Simulation summary

Q: What does r2SCAN meta-GGA give for Na<sub>2</sub>SiSO<sub>6</sub> (space group R3)?
A: The unit cell volume (hexagonal axes, 30 atoms) is 291.9 Å³.

Q: What does r2SCAN meta-GGA give for Ni<sub>2</sub>Rb<sub>3</sub>Cl<sub>9</sub> (space group P2/c)?
A: The volume of the conventional unit cell is 1495 Å³ and the number of atoms in the cell is 56.

Task: estimate the r2SCAN meta-GGA result for La<sub>2</sub>OSeCl<sub>2</sub> (space group Pmc2<sub>1</sub>).
Answer: volume of the conventional unit cell (12 atoms) 286.3 Å³

Task: estimate the DFT-LDA result for CdPb<sub>2</sub>S<sub>3</sub> (space group I4/mmm).
Answer: conventional cell volume 276.8 Å³ and number of atoms in the cell 12

Q: What does MACE-MPA-0 (machine-learned potential) give for Ta<sub>2</sub>Pb<sub>3</sub>NaO<sub>9</sub> (space group P-3m1)?
A: The unit cell volume (15 atoms) is 217.0 Å³.

Task: estimate the vdW-DF3-opt2 result for WTa<sub>3</sub>Te<sub>2</sub>S<sub>6</sub> (space group Imm2).
Answer: unit cell volume 499.2 Å³ and number of formula units Z 2

Q: What does GGA-PBEsol give for K2CuAuCl6 (space group I4/mmm)?
A: The unit cell volume is 500.8 Å³ and the number of formula units Z is 2.

Q: What does HSE06 hybrid DFT give for Ta3P5 (space group Cmcm)?
A: The unit cell volume is 556.8 Å³ and the number of atoms in the cell is 32.